crystal; space group; functional; result
hexagonal URhB; P63/mmc, no. 194; PBE; unit cell volume (Z = 2) 91.56 Å³
orthorhombic Ti5C2N3; Immm, no. 71; PBEsol; volume of the unit cell (20 atoms) 190.5 Å³